Simulation summary

With r²SCAN+rVV10, we obtain for InZnSbF6 (No. 143) a conventional cell volume of 145.2 Å³ and a number of atoms in the cell of 9.
Calculations on HgSb4Te7 (P-3m1) with r²SCAN+D4 yield a unit cell volume (12 atoms) of 385.4 Å³.
With r²SCAN0, we obtain for Nb4GaS8 (No. 216) a conventional cell volume of 1010 Å³ and a number of atoms in the cell of 52.
Calculations on LuBrF2 (No. 59) with HSE06+D3 yield a cell volume V of 145.7 Å³ and a number of atoms in the cell of 8.